r2SCAN+D4 gives aluminum oxychloride in #29 a calculated band gap of the free-standing monolayer of 5.09 eV.
r2SCAN+rVV10 gives CuNbS3 in C2/m a calculated band gap of the free-standing monolayer of 0.40 eV.
r2SCAN+D4 gives HgICl in Pmmn a calculated band gap of the free-standing monolayer of 1.96 eV.
r2SCAN+D4 gives boron oxyfluoride in #31 (orbitals: B F O) a calculated band gap of the free-standing monolayer of 9.91 eV.